HfTe5 in Cm, #8 | r²SCAN+D3(BJ) | volume of the conventional unit cell 388.5 Å³ | number of formula units Z 2 | volume per atom 32.38 Å³
Ba3Mg6Pt3Ag2Au in Fmm2, #42 | PET-OMAD-S (machine-learned potential) | unit cell volume 1420 Å³ | number of atoms in the cell 60
L10 NiFe in P4/mmm | CHGNet 0.3.0 (machine-learned potential) | unit cell volume (Z = 1) 22.38 Å³ | volume per atom 11.19 Å³
NaAsSeTe in P3m1, #156 | AM05 | unit cell volume (4 atoms) 137.6 Å³ | volume per atom 34.40 Å³
Co3Ge in Fm-3m, #225 | r2SCAN | cell volume V 180.3 Å³ | number of formula units Z 4 | volume per atom 11.27 Å³
CsTlCrCl6 in P312, #149 | r²SCAN+U+rVV10 | cell volume V (Z = 1) 299.1 Å³
MoRhCu4 in F-43m, #216 | PBEsol | volume of the unit cell 292.5 Å³ | number of formula units Z 4
Zn4SeS3Cl4 in P1, #1 | PBEsol | volume of the conventional unit cell 268.9 Å³ | number of formula units Z 1
BaAg2Ga in R-3m, #166 | PET-OMAD-S (machine-learned potential) | conventional cell volume (hexagonal axes) 305.5 Å³ | number of formula units Z 3
Rb2NbI6 in Fm-3m, #225 | vdW-DF3-opt1 | cell volume (Z = 4) 1404 Å³
TiAl2 in I41/amd | EAM (force field) | conventional cell volume (Z = 8) 398.4 Å³ | volume per atom 16.60 Å³
ZrSi2O6 in C2, #5 | PET-MAD-S 1.6 (machine-learned potential) | unit-cell volume (Z = 2) 279.9 Å³ | volume per atom 15.55 Å³
CaCuTiNbO6 in R3, #146 | HSE06 | cell volume (hexagonal axes, Z = 3) 339.9 Å³
SrCa2SnTe4 in R-3m, #166 | r²SCAN+rVV10 | unit cell volume (hexagonal axes) 1597 Å³ | number of formula units Z 6
Sc7Zr3Si6 in P-62m, #189 | r2SCAN | volume of the conventional unit cell (16 atoms) 309.8 Å³
NaLiGaBr3 in P21/m | r²SCAN+rVV10 | unit cell volume (12 atoms) 330.1 Å³ | volume per atom 27.51 Å³
SnPbCd2SeTe3 in Pm, #6 | PBEsol | cell volume 263.8 Å³ | number of atoms in the cell 8
MgTaRuPt in F-43m, #216 | HSE06 | unit cell volume 247.4 Å³ | number of atoms in the cell 16
Mg4AgGa5 in P4/mmm | PET-OMat-S (machine-learned potential) | volume of the conventional unit cell (Z = 1) 187.7 Å³
Ga3AlAsSb3 in Cm, #8 | PBEsol | unit-cell volume 433.9 Å³ | number of formula units Z 2
Ir2SnPb3 in Pn-3m, #224 | PET-OMAD-S+D3(BJ) (machine-learned potential) | cell volume 269.5 Å³ | number of formula units Z 2 | volume per atom 22.46 Å³
La4Fe3CoSn4N4 in I-42m | MACE-MPA-0 (machine-learned potential) | conventional cell volume (32 atoms) 574.4 Å³
Sr2Cu2MgO2Se2 in I4/mmm, #139 | r2SCAN | unit cell volume 302.2 Å³ | number of atoms in the cell 18 | volume per atom 16.79 Å³
Pb5S3SeTe in Imm2, #44 | r2SCAN | unit cell volume (20 atoms) 577.2 Å³